{"compound": "δ′-NbN", "space_group": "P6₃/mmc, #194", "method": "r2SCAN", "volume of the conventional unit cell [Å³]": 42.62, "number of formula units Z": 2}
{"compound": "Lu₃InC", "space_group": "Pm3̄m, #221", "method": "PBEsol", "volume of the conventional unit cell (5 atoms) [Å³]": 105.1, "volume per atom [Å³]": 21.03}
{"compound": "wurtzite HgS", "space_group": "P63mc", "method": "WC", "volume of the conventional unit cell (Z = 2) [Å³]": 103.2}
{"compound": "LiLuOS", "space_group": "P4/nmm, #129", "method": "PET-MAD-S 1.6+D3(BJ) (machine-learned potential)", "volume of the conventional unit cell (8 atoms) [Å³]": 117.4, "volume per atom [Å³]": 14.68}
{"compound": "Cd2MnCl6", "space_group": "P-31m", "method": "r2SCAN+rVV10", "volume of the conventional unit cell [Å³]": 215.9, "number of formula units Z": 1}
{"compound": "Bi₂Al₂Cr₂O₉", "space_group": "Pbam, #55", "method": "r2SCAN", "volume of the conventional unit cell (30 atoms) [Å³]": 377.1, "volume per atom [Å³]": 12.57}
{"compound": "GePbCSn", "space_group": "P3m1, #156", "method": "PET-OMAD-S (machine-learned potential)", "volume of the conventional unit cell [Å³]": 93.34, "number of atoms in the cell": 4}
{"compound": "ScGe₂Cl₆F", "space_group": "P6̄m2, #187", "method": "r2SCAN+rVV10", "volume of the conventional unit cell (10 atoms) [Å³]": 252.5, "volume per atom [Å³]": 25.25}
{"compound": "TiMo₃", "space_group": "Cmmm, #65", "method": "PET-MAD-S 1.6 (machine-learned potential)", "volume of the conventional unit cell [Å³]": 126.8, "number of atoms in the cell": 8}
{"compound": "Ta₂NbC₃", "space_group": "Fmmm, #69", "method": "PBE", "volume of the conventional unit cell (24 atoms) [Å³]": 269.3}
{"compound": "orthorhombic KO₄Cl", "method": "PET-MAD-S 1.6+D3(BJ) (machine-learned potential)", "volume of the conventional unit cell (24 atoms) [Å³]": 347.1}
{"compound": "TlPbAcSe6", "space_group": "I4cm", "method": "r2SCAN", "volume of the conventional unit cell (36 atoms) [Å³]": 1068}
{"compound": "Mg₂Hg₂STe₃", "space_group": "Pm, #6", "method": "r2SCAN", "volume of the conventional unit cell [Å³]": 509.6, "number of formula units Z": 2}
{"compound": "CrW5B8", "space_group": "C2", "method": "MACE-MPA-0 (machine-learned potential)", "volume of the conventional unit cell (Z = 2) [Å³]": 263.4}
{"compound": "Cs2HfCl4Br2", "space_group": "C2/m", "method": "PBEsol", "volume of the conventional unit cell (18 atoms) [Å³]": 569.2}
{"compound": "Pb₅SnS₅Te", "space_group": "P3m1, #156", "method": "r2SCAN", "volume of the conventional unit cell [Å³]": 349.2, "number of formula units Z": 1}